V3Cr2Au in P4/mmm was studied in r2SCAN, where its Cr atomic magnetic moment μ(Cr) equals -1.73 μB and its Au atomic magnetic moment μ(Au) equals 0.10 μB. MgMnCr2Se6 in R3 was studied in r2SCAN, where its Mn atomic magnetic moment μ(Mn) equals 3.47 μB. Sc3Np(BO3)4 in R3 was studied in r2SCAN+U, where its Np atomic magnetic moment μ(Np) equals 3.54 μB. Within r2SCAN, Eu2AmTaO6 in P21/c is found to have a Eu atomic magnetic moment μ(Eu) of 6.57 μB, an Am atomic magnetic moment μ(Am) of 5.64 μB and a Ta atomic magnetic moment μ(Ta) of 0.04 μB. Li3V2F8 in P21/c was studied in r2SCAN+U, where its V atomic magnetic moment μ(V) equals 1.88 μB. CaAg2NpS4 in I-4m2 was studied in r2SCAN, where its Np atomic magnetic moment μ(Np) equals 2.97 μB. Np2PH2Se in P-3m1 was studied in r2SCAN, where its Np atomic magnetic moment μ(Np) equals 3.03 μB, its P atomic magnetic moment μ(P) equals -0.17 μB and its Se atomic magnetic moment μ(Se) equals -0.09 μB. Within r2SCAN+rVV10, NaLiPuCl5 in C2/c is found to have a Pu atomic magnetic moment μ(Pu) of 4.70 μB. Within r2SCAN+U, Rb2Cu3NiF12 in R-3m is found to have a Ni atomic magnetic moment μ(Ni) of 1.72 μB. Within r2SCAN, PbNbF6 in C2/m is found to have a Nb atomic magnetic moment μ(Nb) of 0.49 μB. La2Co15Cu2 in R-3m was studied in r2SCAN, where its La atomic magnetic moment μ(La) equals -0.22 μB and its Cu atomic magnetic moment μ(Cu) equals 0.04 μB. Ta5Cr4Rh in P4/mmm was studied in r2SCAN, where its Rh atomic magnetic moment μ(Rh) equals -0.04 μB. Within r2SCAN, pyrochlore Pu2Zr2O7 is found to have a Pu atomic magnetic moment μ(Pu) of 4.38 μB. PdTa3S6 in P63/mcm was studied in r2SCAN, where its Pd atomic magnetic moment μ(Pd) equals 0.31 μB and its S atomic magnetic moment μ(S) equals 0.03 μB. Within r2SCAN, La5GdN6 in P1 is found to have a Gd atomic magnetic moment μ(Gd) of 6.89 μB. ScCo4Si2 in P42/mnm was studied in r2SCAN, where its Co atomic magnetic moment μ(Co) equals 1.52 μB.